Calculated properties

Ti3Ni4Ga2 [P-3m1]
functional: r2SCAN
reflectivity for light of wavelength 450 nm: 53 %
reflectivity for light of wavelength 550 nm: 50 %
reflectivity for light of wavelength 633 nm: 46 %
reflectivity for light of wavelength 650 nm: 46 %

VMn2Co [P4/mmm]
functional: r2SCAN
reflectivity for light of wavelength 450 nm: 54 %
reflectivity for light of wavelength 550 nm: 51 %
reflectivity for light of wavelength 633 nm: 49 %
reflectivity for light of wavelength 650 nm: 49 %

orthorhombic SrPt [Cmcm]
functional: r2SCAN
reflectivity for light of wavelength 450 nm: 45 %
reflectivity for light of wavelength 550 nm: 40 %
reflectivity for light of wavelength 633 nm: 41 %
reflectivity for light of wavelength 650 nm: 41 %

hexagonal Y3Pd2CuAl3 [P-62m]
functional: r2SCAN
reflectivity for light of wavelength 450 nm: 50 %
reflectivity for light of wavelength 550 nm: 53 %
reflectivity for light of wavelength 633 nm: 54 %
reflectivity for light of wavelength 650 nm: 55 %

tetragonal YbPd2SiP [I4mm]
functional: r2SCAN
reflectivity for light of wavelength 450 nm: 38 %
reflectivity for light of wavelength 550 nm: 45 %
reflectivity for light of wavelength 633 nm: 51 %
reflectivity for light of wavelength 650 nm: 51 %

tetragonal Zr2VAl [P4/mmm]
functional: r2SCAN
reflectivity for light of wavelength 450 nm: 57 %
reflectivity for light of wavelength 550 nm: 54 %
reflectivity for light of wavelength 633 nm: 53 %
reflectivity for light of wavelength 650 nm: 53 %

triclinic MgSi [P-1]
functional: r2SCAN
reflectivity for light of wavelength 450 nm: 55 %
reflectivity for light of wavelength 550 nm: 53 %
reflectivity for light of wavelength 633 nm: 48 %
reflectivity for light of wavelength 650 nm: 48 %

Zr3Pt12Ga [P4/mmm]
functional: r2SCAN
reflectivity for light of wavelength 450 nm: 60 %
reflectivity for light of wavelength 550 nm: 55 %
reflectivity for light of wavelength 633 nm: 61 %
reflectivity for light of wavelength 650 nm: 62 %

rhombohedral HfCu4ZnAl2 [R-3m]
functional: r2SCAN
reflectivity for light of wavelength 450 nm: 51 %
reflectivity for light of wavelength 550 nm: 52 %
reflectivity for light of wavelength 633 nm: 56 %
reflectivity for light of wavelength 650 nm: 57 %

tetragonal UNi2B2C [I4/mmm]
functional: r2SCAN
reflectivity for light of wavelength 450 nm: 50 %
reflectivity for light of wavelength 550 nm: 52 %
reflectivity for light of wavelength 633 nm: 55 %
reflectivity for light of wavelength 650 nm: 55 %

tetragonal Pt12AgIn3 [P4/mmm]
functional: r2SCAN
reflectivity for light of wavelength 450 nm: 59 %
reflectivity for light of wavelength 550 nm: 66 %
reflectivity for light of wavelength 633 nm: 66 %
reflectivity for light of wavelength 650 nm: 65 %

LaMgPd2Si2 [P-3m1]
functional: r2SCAN
reflectivity for light of wavelength 450 nm: 37 %
reflectivity for light of wavelength 550 nm: 38 %
reflectivity for light of wavelength 633 nm: 47 %
reflectivity for light of wavelength 650 nm: 51 %

TaVC [P3m1]
functional: r2SCAN
reflectivity for light of wavelength 450 nm: 50 %
reflectivity for light of wavelength 550 nm: 51 %
reflectivity for light of wavelength 633 nm: 52 %
reflectivity for light of wavelength 650 nm: 53 %

tetragonal Ca4Tl3Sn [P4/mmm]
functional: r2SCAN
reflectivity for light of wavelength 450 nm: 48 %
reflectivity for light of wavelength 550 nm: 64 %
reflectivity for light of wavelength 633 nm: 77 %
reflectivity for light of wavelength 650 nm: 78 %

Dy4Co3Ga16 [P4/mmm]
functional: r2SCAN
reflectivity for light of wavelength 450 nm: 57 %
reflectivity for light of wavelength 550 nm: 57 %
reflectivity for light of wavelength 633 nm: 58 %
reflectivity for light of wavelength 650 nm: 58 %

CrMnPtGa [F-43m]
functional: r2SCAN
reflectivity for light of wavelength 450 nm: 39 %
reflectivity for light of wavelength 550 nm: 44 %
reflectivity for light of wavelength 633 nm: 44 %
reflectivity for light of wavelength 650 nm: 43 %

Sr4Mg6F19 [I23]
functional: r2SCAN
reflectivity for light of wavelength 450 nm: 1 %
reflectivity for light of wavelength 550 nm: 0.0 %
reflectivity for light of wavelength 633 nm: 1 %
reflectivity for light of wavelength 650 nm: 2 %

cubic NbW2Cr [F-43m]
functional: r2SCAN
reflectivity for light of wavelength 450 nm: 59 %
reflectivity for light of wavelength 550 nm: 56 %
reflectivity for light of wavelength 633 nm: 55 %
reflectivity for light of wavelength 650 nm: 55 %

hexagonal Mg4Rh2GeSi [P-6m2]
functional: r2SCAN
reflectivity for light of wavelength 450 nm: 53 %
reflectivity for light of wavelength 550 nm: 57 %
reflectivity for light of wavelength 633 nm: 54 %
reflectivity for light of wavelength 650 nm: 53 %

orthorhombic SrAgZn3 [Cmcm]
functional: r2SCAN
reflectivity for light of wavelength 450 nm: 72 %
reflectivity for light of wavelength 550 nm: 73 %
reflectivity for light of wavelength 633 nm: 77 %
reflectivity for light of wavelength 650 nm: 77 %

Mg5NiCu4 [P4/mmm]
functional: r2SCAN
reflectivity for light of wavelength 450 nm: 74 %
reflectivity for light of wavelength 550 nm: 75 %
reflectivity for light of wavelength 633 nm: 71 %
reflectivity for light of wavelength 650 nm: 70 %

monoclinic InTeSe3 [P21/m]
functional: r²SCAN+rVV10
reflectivity for light of wavelength 450 nm: 46 %
reflectivity for light of wavelength 550 nm: 47 %
reflectivity for light of wavelength 633 nm: 48 %
reflectivity for light of wavelength 650 nm: 48 %

trigonal Pt3CuAg2 [P-3m1]
functional: r2SCAN
reflectivity for light of wavelength 450 nm: 55 %
reflectivity for light of wavelength 550 nm: 61 %
reflectivity for light of wavelength 633 nm: 66 %
reflectivity for light of wavelength 650 nm: 67 %

cubic SrAu4Bi [F-43m]
functional: r2SCAN
reflectivity for light of wavelength 450 nm: 57 %
reflectivity for light of wavelength 550 nm: 57 %
reflectivity for light of wavelength 633 nm: 52 %
reflectivity for light of wavelength 650 nm: 54 %